First-principles data

## CuLaGe$_{2}$ (#63)
r2SCAN meta-GGA results
unit cell volume: 321.8 Å³
number of formula units Z: 4
volume per atom: 20.11 Å³

## Pt$_{2}$RhAs$_{4}$P$_{2}$ (#61)
r2SCAN meta-GGA results
volume of the conventional unit cell: 617.0 Å³
number of atoms in the cell: 36
volume per atom: 17.14 Å³

## Sc$_{2}$LaSbO$_{6}$ (#155)
DFT (PBE) results
volume of the unit cell (hexagonal axes, Z = 3): 400.8 Å³

## GeSi$_{3}$C$_{4}$ (#115)
mBEEF results
conventional cell volume: 84.95 Å³
number of formula units Z: 1
volume per atom: 10.62 Å³

## In$_{2}$LaO$_{4}$I (#123)
MACE-MPA-0 (machine-learned potential) results
volume of the unit cell: 144.3 Å³
number of formula units Z: 1
volume per atom: 18.04 Å³

## BaSrTi2O6 (Pmm2)
DFT (PBE) results
volume of the unit cell: 128.0 Å³
number of atoms in the cell: 10

## orthorhombic perovskite MgNaH$_{3}$
r2SCAN meta-GGA results
volume of the unit cell (20 atoms): 218.2 Å³

## TiHfSi$_{4}$ (#11)
DFT (PBEsol) results
unit cell volume: 179.2 Å³
number of formula units Z: 2

## TiHfNb3Ru5 (Pm)
r2SCAN meta-GGA results
cell volume: 157.0 Å³
number of formula units Z: 1

## WTaS$_{3}$Se (#156)
SCAN+rVV10 results
unit cell volume (6 atoms): 116.3 Å³

## InSbSe (#11)
r2SCAN+rVV10 results
unit cell volume: 175.4 Å³
number of atoms in the cell: 6

## HgCd$_{2}$ZnS$_{3}$Se (#6)
DFT-LDA results
conventional cell volume: 189.5 Å³
number of formula units Z: 1

## Al$_{2}$O$_{3}$ (#148)
CHGNet 0.3.0 (machine-learned potential) results
cell volume V (hexagonal axes): 276.2 Å³
number of atoms in the cell: 30

## orthorhombic PbCsBr$_{3}$ (#62)
MACE-MPA-0 (machine-learned potential) results
volume of the unit cell (Z = 4): 816.3 Å³

## Zn$_{4}$InMgCa (#119)
DFT (PBEsol) results
unit cell volume: 263.2 Å³
number of atoms in the cell: 14
volume per atom: 18.80 Å³

## WMoRu5Rh (Amm2)
r2SCAN meta-GGA results
cell volume: 224.0 Å³
number of atoms in the cell: 16
volume per atom: 14.00 Å³

## Gd2S3-type Sc$_{2}$O$_{3}$
r2SCAN meta-GGA results
volume of the unit cell (20 atoms): 206.5 Å³
volume per atom: 10.32 Å³

## ThBC$_{2}$P (#5)
r2SCAN meta-GGA results
volume of the unit cell: 316.4 Å³
number of formula units Z: 4

## AlB$_{5}$N$_{6}$ (#189)
PET-MAD-S 1.6+D3(BJ) (machine-learned potential) results
cell volume (Z = 1): 114.7 Å³

## SnY$_{2}$CaO$_{6}$ (#146)
MACE-MPA-0 (machine-learned potential) results
cell volume (hexagonal axes, Z = 3): 431.0 Å³

## VMoN$_{2}$ (#123)
DFT (PBE) results
volume of the unit cell (4 atoms): 38.40 Å³

## In$_{2}$Se$_{3}$ (#8)
HSE06+D3(BJ) results
cell volume (Z = 2): 247.0 Å³

## NbVO$_{4}$ (#113)
DFT (PBEsol) results
unit cell volume (12 atoms): 129.0 Å³

## AuMo$_{4}$GeC$_{2}$ (#187)
MS-B86bl results
conventional cell volume: 108.2 Å³
number of formula units Z: 1
volume per atom: 13.52 Å³

## Y3Mg3Au2Ga (P-62m)
r2SCAN meta-GGA results
cell volume V (9 atoms): 204.1 Å³

## In (#221)
DFT (PBEsol) results
unit cell volume (1 atom): 27.51 Å³

## AlZn$_{2}$LiO$_{4}$ (#121)
rigid-ion Morse (force field) results
unit cell volume: 172.5 Å³
number of formula units Z: 2

## Al$_{3}$Co (#123)
HISS results
conventional cell volume (Z = 1): 55.11 Å³
volume per atom: 13.78 Å³

## Al$_{4}$Rh$_{7}$Ti$_{2}$ (#166)
r2SCAN meta-GGA results
cell volume V (hexagonal axes): 535.9 Å³
number of atoms in the cell: 39

## PbK$_{2}$Sb$_{2}$ (#72)
rev-vdW-DF2 results
volume of the unit cell: 846.3 Å³
number of formula units Z: 4

## HfVGe (I4/mmm)
r2SCAN meta-GGA results
unit cell volume (Z = 4): 199.2 Å³

## Zn$_{3}$Ru (#47)
DFT-LDA results
unit-cell volume (Z = 1): 51.71 Å³